monoclinic Mn<sub>2</sub>Pd<sub>3</sub>Sn (space group C2/m, monoclinic)
functional: r2SCAN meta-GGA
total magnetic moment: 0.00 μB/formula unit

Sc3SbSe6 (space group C2/m)
functional: r2SCAN+rVV10
total magnetic moment: 0.00 μB/formula unit

orthorhombic Li<sub>5</sub>Ga<sub>4</sub>Al<sub>11</sub>O<sub>10</sub>N<sub>10</sub> (space group Pmc2<sub>1</sub>, orthorhombic)
functional: HSE06 hybrid DFT
total magnetic moment: 0.00 μB/formula unit

hexagonal In<sub>2</sub>Al<sub>3</sub>N<sub>5</sub> (space group P6<sub>3</sub>mc, hexagonal)
functional: r2SCAN meta-GGA
total magnetic moment: 0.00 μB/formula unit